{"formula": "Cs3Ba2As2I", "sg": "C2/c", "xc": "DFT (PBE)", "unit-cell volume [Å³]": 1797, "number of formula units Z": 4, "volume per atom [Å³]": 56.15}
{"formula": "Sr2CaSnTe2Se2", "sg": "P2/m", "xc": "DFT (PBEsol)", "cell volume [Å³]": 248.5, "number of formula units Z": 1}
{"formula": "La3CdAlS7", "sg": "P6_3, #173", "xc": "r2SCANh", "cell volume (Z = 2) [Å³]": 564.0}
{"formula": "BiSF", "sg": "P3m1, #156", "xc": "DFT-LDA", "unit cell volume (3 atoms) [Å³]": 56.16}